| formula | symmetry | functional | result |
|---|---|---|---|
| Ti₃₃AlN₃₆ | P4mm | r2SCAN meta-GGA | conventional cell volume (70 atoms) 696.5 Å³; volume per atom 9.950 Å³ |
| Al₂YLaO₆ | R32 | revPBE | unit-cell volume (hexagonal axes, Z = 3) 329.4 Å³; volume per atom 10.98 Å³ |
| SrBaF₂ | C2/m | BLYP | cell volume V 229.6 Å³; number of formula units Z 2 |
| AlLuO₃ | R3̄c | SevenNet-0 (machine-learned potential) | unit cell volume (hexagonal axes, 30 atoms) 301.5 Å³ |
| AgScSi₂ | P4/nmm | OFR2 | conventional cell volume 133.7 Å³; number of atoms in the cell 8 |
| InSiO | R3̄m | MACE-MPA-0 (machine-learned potential) | volume of the unit cell (hexagonal axes) 299.6 Å³; number of atoms in the cell 18; volume per atom 16.64 Å³ |
| CuPdVP₂ | P2₁/m | r2SCAN+rVV10 | cell volume V (Z = 2) 133.5 Å³ |
| CaGaN | P4/mmm | rev-vdW-DF2 | unit cell volume (Z = 1) 49.43 Å³; volume per atom 16.48 Å³ |
| YCsP₄O₁₂ | C2/c | r2SCAN+rVV10 | unit cell volume 969.1 Å³; number of formula units Z 4 |
| LuWN3 | P21/m | r2SCAN meta-GGA | unit-cell volume (Z = 2) 149.2 Å³ |
| NaCl-type LaS | - | HSE06+D3 | conventional cell volume (Z = 4) 192.2 Å³ |
| MoW₃Se₄Te₄ | Pm | r2SCAN+D3(BJ) | unit cell volume 288.6 Å³; number of formula units Z 1 |